compound & space group & system & theory & remark & E$_{vac}$ − E$_{VBM}$ [eV] \\
\hline
CsTh$_2$(PO$_4$)$_3$ & C2/c, monoclinic & (110) facet, O (out of PO) termination above 2 O, Cs, P (out of PO) and O, from the bulk band edges & HSE06 & - & 8.5 \\
calcium vanadium oxide CaVO$_2$ & R$\bar{3}$m, rhombohedral & (01$\bar{1}$5) facet, a half layer of O termination above a half layer of V, a half layer of O and Ca, from the bulk band edges & r2SCAN+U & - & 3.7 \\
chalcopyrite BeSnAs$_2$ & - & (101) facet, a half layer of As termination above Sn, from the bulk band edges & r2SCAN & - & 4.8 \\
CaAl2O4 & P21/m & (010) surface, 5.7 Å film & r2SCAN & - & 5.6 \\
VPtSSe3 & Cm & sheet, 2 layers & r2SCAN+D3(BJ) & doubtful & 5.3 \\
C$_{10}$H$_{14}$N$_2$O$_8$P$_2$Zn$_2$ & P2$_1$/c, monoclinic & (10$\bar{1}$) facet, H termination above O (out of HO$_2$), 2 H, a half layer of H and HO$_2$, from the bulk band edges & r2SCAN+rVV10 & - & 6.4 \\
Zr$_2$Sb$_2$S$_7$ & Imm2, orthorhombic & (010) facet, S termination above Sb and 2 S, from the bulk band edges & HSE06 & - & 6.4 \\
Sr2Cu2NpS5 & C2/m & (10-1) surface & r2SCAN & - & 5.1 \\
SrLuCuSe3 & Cmcm & (011) surface, ending in Cu over Se, from the bulk band edges & r2SCAN & - & 5.3 \\
AgCuIn$_2$Te$_2$Se$_2$ & C2, monoclinic & (20$\bar{1}$) facet, Se termination above AgIn, from the bulk band edges & HSE06 & - & 5.5 \\
LiScO2 & R-3m & (0001) surface & r2SCAN & - & 4.5 \\
BaLa2ZnS5 & I4/mcm & (112) surface, ending in half a plane of Zn2S2 over S, from the bulk band edges & r2SCAN & - & 5.6 \\